DFT results

| Formula | Space group | Method | CIE 1976 lightness | a* | b* value | C* (CIELAB color) |
|---|---|---|---|---|---|---|
| orthorhombic Ti6VRh5 | Immm, No. 71 | DFT (r2SCAN) | 80 | 2 | 11 | 12 |
| SrPt2Sn2 | P4/nmm | DFT (r2SCAN) | 84 | -3 | 12 | 12 |
| RuIrGaSi | F-43m | DFT (r2SCAN) | 72 | 2 | 0.00 | 2 |
| tetragonal GdFe2B2 | I4/mmm, No. 139 | DFT (r2SCAN) | 73 | 5 | 1 | 5 |
| tetragonal LaPtCuIn2 | P4/nmm, No. 129 | DFT (r2SCAN) | 79 | -4 | 17 | 18 |
| trigonal BaCaIn2Sn2 | P-3m1, No. 164 | DFT (r2SCAN) | 72 | -2 | -4 | 5 |
| orthorhombic ScTi5Ir6 | Immm, No. 71 | DFT (r2SCAN) | 80 | 0.00 | 1 | 1 |
| CaMgIn | P4/nmm | DFT (r2SCAN) | 87 | -3 | 13 | 13 |
| cubic MgVFe4 | F-43m, No. 216 | DFT (r2SCAN) | 80 | 3 | -1 | 3 |
| tetragonal NbPd12Al3 | P4/mmm, No. 123 | DFT (r2SCAN) | 84 | -1 | 4 | 4 |
| orthorhombic Pd4PtZn3 | Pmmm, No. 47 | DFT (r2SCAN) | 83 | 0.00 | 3 | 4 |
| orthorhombic Mg6InGa5 | Immm, No. 71 | DFT (r2SCAN) | 88 | 4 | -5 | 7 |
| BaMg11Pd | C2/m | DFT (r2SCAN) | 90 | 0.00 | 1 | 1 |
| TiCu6Zn5 | Cmmm | DFT (r2SCAN) | 86 | -2 | 2 | 3 |
| tetragonal PdPt4Zn5 | P4/mmm, No. 123 | DFT (r2SCAN) | 80 | 0.00 | 5 | 5 |
| tetragonal SrPdCuSb2 | P4/nmm, No. 129 | DFT (r2SCAN) | 69 | 17 | 8 | 19 |
| tetragonal BaCa2Al | P4/mmm, No. 123 | DFT (r2SCAN) | 78 | 2 | 2 | 3 |
| Y7Sn3C2 | I4/mmm | DFT (r2SCAN) | 73 | 1 | 5 | 5 |
| Ti6C5F | C2/m | DFT (r2SCAN) | 67 | 3 | -5 | 6 |
| Pd4Cu | I4/mmm | DFT (r2SCAN) | 86 | 1 | 3 | 3 |
| cubic Ba2NiTaO6 | Fm-3m, No. 225 | r2SCAN+U | 26 | -7 | -15 | 16 |
| cubic CrMnRhSi | F-43m, No. 216 | DFT (r2SCAN) | 74 | -2 | -1 | 2 |
| monoclinic Au8Sn2Si | C2/m, No. 12 | DFT (r2SCAN) | 88 | -1 | 7 | 7 |
| hexagonal ScCo3Ge2 | P6/mmm, No. 191 | DFT (r2SCAN) | 78 | -1 | 9 | 9 |